Simulation summary

When monoclinic NdPb₂VO₆ in C2/c, No. 15 is calculated with PBE+U, the cell volume (40 atoms) is 582.8 Å³ and the volume per atom is 14.57 Å³. When trigonal Mg₅HgS₄Se₂ in P3m1, No. 156 is calculated with DFT (PBEsol), the cell volume is 290.0 Å³ and the number of formula units Z is 1. When monoclinic Cd₂SSe in Cm, No. 8 is calculated with MACE-MPA-0 (machine-learned potential), the cell volume (24 atoms) is 677.1 Å³. When monoclinic Ba₂Zn₃Al in Cm, No. 8 is calculated with DFT (PBEsol), the cell volume (12 atoms) is 305.9 Å³ and the volume per atom is 25.49 Å³. We ran B3LYP on α-hexaboron monoxide and found that its cell volume (hexagonal axes, Z = 6) is 308.3 Å³ and its volume per atom is 7.340 Å³. When InGaSe2Te in Cm is calculated with rev-vdW-DF2, the cell volume is 521.6 Å³ and the number of formula units Z is 4. We ran MACE-MPA-0 (machine-learned potential) on cubic Pd₂ZnAl in Fm-3m, No. 225 and found that its cell volume (16 atoms) is 231.2 Å³ and its volume per atom is 14.45 Å³. We ran hybrid DFT (HSE06) on rhombohedral Ni₅AuSn₆ in R-3, No. 148 and found that its cell volume (hexagonal axes) is 639.9 Å³ and its number of atoms in the cell is 36. We ran DFT (r2SCAN) on orthorhombic Pd₅Zn in Cmmm, No. 65 and found that its cell volume is 175.5 Å³ and its number of formula units Z is 2. We ran EAM (force field) on cubic FeCoNiPb in F-43m, No. 216 and found that its cell volume (16 atoms) is 250.6 Å³. When monoclinic InSbSe₃ in P2₁/m, No. 11 is calculated with rVV10, the cell volume (Z = 2) is 277.2 Å³. When tetragonal Fr₂HgF₅ in P4/mmm, No. 123 is calculated with DFT (r2SCAN), the cell volume (Z = 1) is 197.7 Å³ and the volume per atom is 24.71 Å³. When CaMgIn6 in Fm-3m is calculated with DFT (PBEsol), the cell volume is 779.5 Å³ and the number of formula units Z is 4. We ran rev-vdW-DF2 on rhombohedral ZrOHBr in R3m, No. 160 and found that its cell volume (hexagonal axes) is 176.4 Å³ and its number of formula units Z is 3. We ran DFT (r2SCAN) on monoclinic Li₁₂PtPa₃Se₁₆ in C2, No. 5 and found that its cell volume is 1386 Å³ and its number of atoms in the cell is 64. When orthorhombic CsPrHgSe₃ in Cmcm, No. 63 is calculated with DFT (PBE), the cell volume is 832.1 Å³ and the number of formula units Z is 4. When MgTi2B6 in P6/mmm is calculated with DFT (r2SCAN), the cell volume is 79.83 Å³ and the number of formula units Z is 1. When zircon-type lutetium vanadate in I4₁/amd, No. 141 is calculated with PET-MAD-S 1.6 (machine-learned potential), the cell volume is 305.9 Å³ and the number of atoms in the cell is 24. We ran rigid-ion Morse (force field) on tetragonal Ba₂TiSnO₆ in P4/mmm, No. 123 and found that its cell volume (Z = 1) is 134.4 Å³ and its volume per atom is 13.44 Å³. We ran DFT (r2SCAN) on trigonal Ca₃O(CN₂)₂ in P-3m1, No. 164 and found that its cell volume (Z = 1) is 141.2 Å³ and its volume per atom is 14.12 Å³. We ran DFT (r2SCAN) on chalcopyrite CdSnAs2 in I-42d and found that its cell volume (16 atoms) is 454.6 Å³ and its volume per atom is 28.41 Å³. We ran DFT (PBE) on orthorhombic lead titanium oxide in Amm2, No. 38 and found that its cell volume (Z = 2) is 130.6 Å³. When Mg2W3O8 in P63mc is calculated with hybrid DFT (HSE06), the cell volume (26 atoms) is 286.0 Å³. We ran hybrid DFT (HSE06) on hexagonal Bi₂CuAgO₄ in P-6m2, No. 187 and found that its cell volume is 142.7 Å³ and its number of atoms in the cell is 8.